[r2SCAN+U] Rb2UOCl5 [I4mm]: ⟨q_Bader⟩(Rb) = 0.90 e, ⟨q_Bader⟩(U) = 2.59 e, ⟨q_Bader⟩(O) = -0.98 e, ⟨q_Bader⟩(Cl) = -0.68 e
[r2SCAN] RuCo [Pmma], in the RuIr lattice: average nearest-neighbor distance ⟨dNN⟩ = 2.595 angstrom, avg. NN distance at the Co site (12 neighbors) = 2.700 angstrom